## Gd2Ru2Ir3B4 [Fmmm]
r²SCAN results
N(E_F): 0.47 per eV per atom

## V6O7F5 [P1]
r2SCAN+U results
formation energy per atom: -2.75 eV per atom

## IrSiP [Pmn21]
r²SCAN results
remark: doubtful: the gap is so narrow that the bands may be crossed or inverted
calculated smallest direct gap: 0.746 eV

## LiLa2SbO6 [P21/c]
r²SCAN results
wavenumber of the highest-lying longitudinal polar phonon: 668 cm⁻¹

## double perovskite Cs2NaFeCl6 [Fm-3m]
r2SCAN+U+rVV10 results
bulk modulus K: 27 GPa

## BiInAl2Se6 [C2/c]
r2SCAN+rVV10 shifted to the HSE06 gap results
refractive index n for 589 nm light polarised at 16° to the c axis: 3.27
refractive index along the b axis at 589 nm: 3.36
index of refraction at 27° to the a-axis for a wavelength of 589 nm: 3.69

## Rb2MnGeBr6 [Fm-3m]
r2SCAN+U+rVV10 results
nearest-neighbour Mn–Br distance: 2.66 Å
nearest-neighbour Ge–Br distance: 2.74 Å
nearest-neighbour Rb–Br distance: 3.82 Å

## MnP2S6 [C2], at 300 K
r2SCAN+rVV10 results
κ_ph: 10 W/m-K
isotopically pure κ_ph: 10 W/m-K
lattice thermal conductivity at a crystallite size of 100 nm: 5.6 W/m-K
lattice contribution to the thermal diffusivity: 6.0 mm²/s
ρc_v: 1.67 MJ/(m³ K)
heat-capacity-weighted mean anharmonic linewidth relative to frequency (%): 0.71

## CaZrSi2O7 [C2], O vacancy, site 2b at 0 0.23 0.5, in the growth that favours it most
r2SCAN with HSE06 band edges results
remark: further charges may be stable
charge-state +2 formation energy (E_F at the VB maximum): -6.63 eV
charge-state 0 formation energy (E_F at the VB maximum): 1.33 eV

## NbTi3C2 [Pm]
PET-OMat-S (machine-learned potential) results
lowest zone-center optical phonon frequency (negative if imaginary): 181.2 cm⁻¹

## Ti2Ta3W2 [C2/m]
r²SCAN results
mean Bader effective charge Q_B of Ti: 1.07 e
mean Bader effective charge Q_B of Ta: -0.09 e
mean Bader effective charge Q_B of W: -0.93 e

## (111) YPd2Bi surface [Fm-3m], terminated by a half layer of Bi over Pd
r²SCAN results
surface energy per unit area: 0.97 J/m^2

## ordered BaMg0.5Zn1.5 [Cmcm]
r²SCAN results
L* value: 81
color coordinate a*: -3
CIELAB b*: 5
chroma C*: 6

## Zn3BN3 [Pnma]
r²SCAN results
ρ: 5.07 g/cm³
energy relative to competing phases: 61 meV atom⁻¹
cohesive energy: 3.92 eV per atom

## PdSnS4 [P2/m]
r2SCAN+rVV10 results
m_e*: 0.49 m_0

## Na3IO4 [Pmn21]
r²SCAN results
atomic volume: 13.5 Å3/atom

## RaCrF6 [C2/m]
r2SCAN+U shifted to the HSE06 gap results
threshold energy for direct absorption of 1 per micrometer: 3.27 eV
calculated E_onset − E_g: 0.15 eV
threshold energy for direct absorption of 10 per micrometer: 5.01 eV
direct-transition absorption coefficient α(589 nm): 0.00 per μm
ideal PCE at 0.5 μm absorber thickness (direct transitions only): 1.4 %

## PbAt2 [P63mc], sheet, 2 layers
SCAN results
hole effective mass (harmonic mean over directions): 1.112 m_0

## Na2ZnSn2S6 [Fdd2]
r2SCAN+rVV10 results
formation energy per atom: -0.85 eV per atom

## AgCrO4 [C2/m]
r2SCAN+rVV10 results
energy above the hull (EAH): 75 meV atom⁻¹
cohesive energy: 4.27 eV per atom
ρ: 4.54 g/cm³

## LaRh2AsP [P4/nmm]
r²SCAN results
volume-specific absorption cross-section σ_abs/V of a small sphere in H₂O (400–700 nm): 16 μm²/μm³
volume-specific absorption cross-section σ_abs/V of a small sphere in H₂O (700–1350 nm): 6.2 μm²/μm³

## Mn2CoAl [F-43m], uniaxially strained by -0.5% along [001]
mBJ results
magnetic moment per atom: 1.97 μB/atom
expt.: unstrained Mn2CoAl (inverse Heusler, F-43m): saturation moment per atom 0.5 μB

## CuC6N2H4SCl [Ima2]
r2SCAN+rVV10 and r2SCAN results
α_e: 2.79
binding energy of the electron polaron: 55 meV
electron polaron effective mass: 4.6 m_0
Fröhlich α (holes): 3.24
E_bind of the hole polaron: 64 meV

## CuScSe2 [I-42d]
r2SCAN+rVV10 results
formation energy per atom: -1.11 eV per atom

## SrBeTh2N4 [Cmcm]
r²SCAN results
principal EFG component V_zz at the Sr site: -3.05 ×10²¹ V/m²
electric field gradient asymmetry η at the strontium nucleus: 0.37
magnitude of C_Q(Sr): 22.5 MHz
highest Sr NQR frequency: 3.71 MHz
principal EFG component V_zz at the Be site: -1.11 ×10²¹ V/m²
electric field gradient asymmetry η at the beryllium nucleus: 0.23

## Mg4Zn3 [P63/m]
r²SCAN results
atomic volume: 18.1 Å3/atom

## CsPuRuO6 [Imma]
r2SCAN+U results
saturation magnetization: 0.16 T

## Ca2MnIr4Si3 [P-4m2]
r²SCAN results
formation energy per atom: -0.90 eV per atom

## BaTe3S6 [Cmc21]
r2SCAN+rVV10 results
conduction-band effective mass along a: 0.38 m_0
electron mass parallel to the c-axis: 0.50 m_0
conduction-band effective mass along b: 1.8 m_0

## LaRh3GaB [Cmcm]
r²SCAN results
calculated band gap: 0.00 eV

## InAlBi2 [Pmmn], on the lattice of InAlSb2
GGA-PBEsol results
average distance from each atom to its closest neighbor: 2.929 Å
avg. NN distance at the Bi site (8 neighbors): 3.079 Å

## Na4OI2(001) on cubic GaN(100)
r2SCAN+rVV10 results
interface separation energy: 0.738 J/m^2
minimum distance across the interface d_min: 2.42 Å
interface dipole potential step ΔV: 1.10 eV